Computed values

CoNiSb2 (space group P-3m1)
functional: r2SCAN
unit cell volume: 67.36 Å³
number of atoms in the cell: 4

MgWO4 (space group I41/a)
functional: PET-OMat-S (machine-learned potential)
unit cell volume (24 atoms): 272.7 Å³
volume per atom: 11.36 Å³

LiBiS2 (space group P4/mmm)
functional: revTPSS
conventional cell volume (4 atoms): 85.77 Å³
volume per atom: 21.44 Å³

AgTaO3 (space group Pm-3m)
functional: r2SCAN
unit-cell volume: 62.22 Å³
number of atoms in the cell: 5

BaAl4Se7 (space group Pc)
functional: MS2
volume of the unit cell: 640.8 Å³
number of formula units Z: 2

monoclinic TiO (space group C2/m)
functional: PET-OMat-S (machine-learned potential)
cell volume: 217.3 Å³
number of atoms in the cell: 20
volume per atom: 10.86 Å³

AlTaO4 (space group Pc)
functional: PBEsol
unit-cell volume (12 atoms): 116.8 Å³
volume per atom: 9.734 Å³

BiTeCl (space group P63mc)
functional: AM05
remark: it relaxed far from the starting structure
unit-cell volume: 284.1 Å³
number of formula units Z: 2
volume per atom: 47.35 Å³